First-principles data

## BN in F-43m, +1.5% biaxial strain in the (111) plane
r²SCAN results
energy relative to the unstrained cell: 8.167 meV/atom
mean in-plane stress, positive in tension: 15.08 GPa

## orthorhombic lithium metavanadate in Ama2, No. 40
r2SCAN+rVV10 results
density: 2.74 g/cm³
cohesive energy: 5.51 eV/atom
lab value: LiVO3 (monoclinic, C2/c): density 3.0005 g/cm³

## monoclinic MoAgF8 in P2_1, No. 4
r2SCAN+U results
formation energy: -2.16 eV per atom

## Bi2ZnTiO6 in I4mm
HSE06+D3 results
calculated band gap: 2.75 eV

## Ni5Be3Si4 in R-3m
r²SCAN results
volume: 10.8 Å³ per atom

## cubic PdCdCs2Br6 in Fm-3m, No. 225
r²SCAN results
density: 4.99 g/cm³
energy above competing phases: 44 meV/atom
cohesive energy: 2.71 eV/atom
states at Fermi level: 0.05 per eV per atom

## monoclinic CrSrTeO6 in C2, No. 5
r2SCAN+U+rVV10 results
largest atomic moment: 1.68 μB
magnetisation: 0.00 T
lead of parallel spins over the best other order: -2 meV per magnetic atom

## InAlN2 in R-3m
PBE0@PBE results
calculated smallest direct gap: 4.171 eV
lab value: Al0.5In0.5N (alloy, wurtzite, P63mc): optical gap 2.56 eV (film, sputtered on sapphire, degenerate n-type 10^20-10^21 cm-3, Burstein-Moss shifted)

## rhombohedral niobium carbide in R-3m, No. 166
r²SCAN results
net magnetic moment: 0.00 μB per atom

## MnOsAs in P-62m
r²SCAN results
largest atomic moment: 3.91 μB
magnetisation: 1.05 T
size of the spin polarisation at Fermi level: 35 %
lead of parallel spins over the best other order: 10 meV per magnetic atom

## trigonal NbTa2Ge3 in P-3m1, No. 164
r²SCAN results
calculated band gap: 0.00 eV

## YbHgSn in P-62m
r²SCAN results
volume: 25.8 Å³ per atom